Calculated properties

CdO (R3m), at 300 K by r2SCAN → median mean free path (MFP) of heat-conducting phonons 26 nm, median group velocity of heat-carrying phonons 1.8 km/s, median phonon scattering time for heat-carrying modes 14 ps
FeVF6 (R-3), at 300 K by r²SCAN+U → median mean free path (MFP) of heat-conducting phonons 15 nm, median group velocity of heat-carrying phonons 3.2 km/s, median phonon scattering time for heat-carrying modes 4.8 ps
PbS (P63mc), at 300 K by r²SCAN+rVV10 → median mean free path (MFP) of heat-conducting phonons 4.4 nm, median group velocity of heat-carrying phonons 1.5 km/s, median phonon scattering time for heat-carrying modes 3.7 ps
Ca3Ir(CN)3 (P63/m), T = 300 K by r2SCAN → median mean free path (MFP) of heat-conducting phonons 23 nm, median group velocity of heat-carrying phonons 2.4 km/s, median phonon scattering time for heat-carrying modes 8.1 ps